crystal, symmetry, theory, result
AlB2-type YB2, -, LDA, cell volume 34.56 Å³; number of atoms in the cell 3
Sr2ZrTiO6, Pm, GGA-PBEsol, cell volume V 172.1 Å³; number of formula units Z 1; volume per atom 17.21 Å³
ordered Mg0.5Zn0.5Se, Pmn21, r²SCAN, unit cell volume 195.8 Å³; number of atoms in the cell 8; volume per atom 24.47 Å³
Cs3Na3As2, P3m1, MACE-MPA-0 (machine-learned potential), unit cell volume 324.7 Å³; number of atoms in the cell 8
CuAlSn2As4, I-4, HSE06, unit cell volume 397.9 Å³; number of formula units Z 2
Ca3Ni2O7, Cmc21, r²SCAN+U, conventional cell volume 525.6 Å³; number of atoms in the cell 48
Pb4C3Ge, P3m1, LDA, unit-cell volume (Z = 1) 157.7 Å³
MgSnGe2O6, R3, vdW-DF3-opt2, "unit cell volume (hexagonal axes, Z = 3) 397.3 Å³; volume per atom 13.24 Å³"